DFT results

r2SCAN meta-GGA gives SrPdAuGa2 (I-4m2) a Sr 4d partial density of states at the Fermi level per eV per Sr atom of 0.36, a Pd 4d partial density of states at the Fermi level per eV per Pd atom of 0.23, an Au 5d partial density of states at the Fermi level per eV per Au atom of 0.11, a Ga 4s partial density of states at the Fermi level per eV per Ga atom of 0.066 and a Ga 4p partial density of states at the Fermi level per eV per Ga atom of 0.48.

r2SCAN meta-GGA predicts that Cu3Si (tricopper silicide) (C2/m, no. 12) has an imaginary part of the interband dielectric function at 0.5 eV of 34, an imaginary part of the interband dielectric function at 0.75 eV of 28, an imaginary part of the interband dielectric function at 1 eV of 27, an imaginary part of the interband dielectric function at 1.25 eV of 26, an imaginary part of the interband dielectric function at 1.5 eV of 21 and an imaginary part of the interband dielectric function at 2 eV of 18.

HSE06 hybrid DFT gives the (010) surface of BaSrZnAs2 (Cmc21) (ending in Ba over As, from the bulk band edges) a VBM depth below vacuum of 2.66 eV.

r2SCAN meta-GGA predicts that C2Hf3NbSn2 (P3m1, no. 156) has a mean Bader effective charge QB of Hf of 1.63 e, a mean Bader effective charge QB of Nb of 1.26 e, a mean Bader effective charge QB of Sn of -0.91 e and a mean Bader effective charge QB of C of -2.17 e.

GGA-PBEsol gives CuGe2P3 (Imm2, no. 44) a lowest zone-center optical phonon frequency (negative if imaginary) of 79.16 cm-1, an average κL at 300 K of 41.86 W m-1 K-1 and a κl,avg (300 K, no isotope scattering) of 46.04 W m-1 K-1. When CuGe2P3 (phase not stated) is measured, the thermal conductivity is 3.76 W/(m K) (300 K).

r2SCAN meta-GGA gives Cs3F6N3O9Sb2 (C2/c, no. 15) an electron effective mass m* of 4.60 m0.

r2SCAN meta-GGA predicts that a neutral Se-on-Sn antisite (next to 5 S and 1 Se) in W2Sn2S7Se (Cm) (36-atom cell, from the pure elements) has an E_f of 1.88 eV.

HSE12 predicts that NSbTi2 (R3m, no. 160) has a mean atomic volume of 14.1 Å^3/atom.

r2SCAN meta-GGA predicts that IrMnV (P63/mmc, no. 194) has a ΔHf of -0.14 eV per atom.

r2SCAN meta-GGA predicts that Al3B4InO12 (R32, no. 155) has a number of electrons in occupied 2p states per B atom of 1.0, a mean energy of the filled boron 2p states measured from the valence band edge of -4.74 eV, a number of electrons in occupied 2p states per O atom of 5.0 and a mean energy of the filled oxygen 2p states measured from the valence band edge of -2.98 eV.

PET-MAD-S 1.6 (machine-learned potential) gives Ag2NiO4Pd (P2/m, no. 10) (-1% (001) biaxial strain) a lowest zone-center optical phonon frequency (negative if imaginary) of 44.64 cm-1.

HSE06 + spin-orbit coupling gives AsFSrZn (P4/nmm, no. 129) a σ/τ at zero doping and T = 900 K of 0.0013 ×10¹⁸ per Ω m s.

anisotropic Eliashberg theory in r²SCAN predicts that CoGe2 (Fm-3m) has a Tc (anisotropic Eliashberg, r2SCAN, any SOC correction included) of 2.2 K.

GGA-PBEsol gives K2LiNaS2 (P-4m2, no. 115) an arithmetic mean of the Voigt and Reuss shear moduli of 15.05 GPa, a polycrystalline Young's modulus (Hill) of 38.36 GPa, an elastic tensor component C11 of 50.82 GPa, an elastic tensor component C12 of 13.26 GPa and an elastic tensor component C13 of 20.85 GPa.

r2SCAN meta-GGA gives MgNiZn11 (C2/m, no. 12) an elastic constant C46 of -3.8 GPa.

r2SCAN meta-GGA predicts that C-type erbium pyrosilicate (at 600 kelvin) has a κL,a of 5.1 W m-1 K-1, a b-axis lattice thermal conductivity of 3.0 W m-1 K-1 and a LTC along the c-axis of 3.9 W m-1 K-1.